Calculated properties

At the PBEsol+DMFT at 600 K, paramagnetic level, KNi$_2$O$_4$ (P2$_1$/m) (double counting: following, kelvin: 600) shows a paramagnetic DFT+DMFT gap of 0.0 eV, a ratio of the DMFT effective mass to the band mass of 3.50, a DMFT Sommerfeld coefficient per mole of formula units of 43.2 mJ/(mol K²), a largest dynamically screened local magnetic moment along a single axis in the paramagnetic phase (DMFT) of 1.00 μB and a largest DMFT instantaneous on-site magnetic moment (z component) of 1.36 μB.